First-principles data

## monoclinic CaLaBr4 (C2/c, monoclinic)
r2SCAN+rVV10 results
nearest neighbours (Ca–Br): 2.98 Å
nearest neighbours (La–Br): 3.07 Å

## tetragonal Fe6GaCd (P4/mmm, tetragonal), at the lattice parameters of Fe6GaIn
PBEsol results
bulk modulus: 166 GPa